Computed values

| Formula | Symmetry | Theory | Result |
|---|---|---|---|
| AlBN2 | P-6m2 | rev-vdW-DF2 | conventional cell volume (4 atoms) 44.77 Å³ |
| BAlAs2 | Pmn21 | PBEsol | conventional cell volume 142.9 Å³; number of formula units Z 2 |
| LiAgSbNi3O8 | R3m | PBEsol | conventional cell volume (hexagonal axes) 452.2 Å³; number of formula units Z 3 |
| ZnMgO2 | R-3m | MACE-MPA-0 (machine-learned potential) | conventional cell volume (hexagonal axes) 118.8 Å³; number of formula units Z 3; volume per atom 9.900 Å³ |
| PdCuAsSe2 | P21/c | r2SCAN | conventional cell volume (Z = 4) 440.2 Å³ |
| B2 AlNi | Pm-3m | r2SCAN | conventional cell volume 23.46 Å³; number of formula units Z 1; volume per atom 11.73 Å³ |
| Ti2Cr2CN3 | P4/mmm | r2SCAN | conventional cell volume (Z = 1) 74.08 Å³ |
| ordered CuInSe0.5S0.5Te | C2 | PBEsol | conventional cell volume (16 atoms) 413.0 Å³ |
| AlAg3Ca | P63/mmc | r2SCAN | conventional cell volume 209.6 Å³; number of formula units Z 2 |
| V3WO8 | Immm | PET-OMat-S (machine-learned potential) | conventional cell volume (Z = 2) 264.7 Å³ |
| Sn6Ge16IrTaO48 | P1 | r2SCANh | conventional cell volume 944.6 Å³; number of formula units Z 1 |
| Ru2NdGe2 | I4/mmm | MACE-MPA-0 (machine-learned potential) | conventional cell volume (10 atoms) 188.5 Å³; volume per atom 18.85 Å³ |